Compound	Space group	Method	Conventional cell volume [Å³]	Number of formula units Z
Ag2ZnSiSeTe3	Cm	PET-MAD-S 1.6+D3(BJ) (machine-learned potential)	445.4	2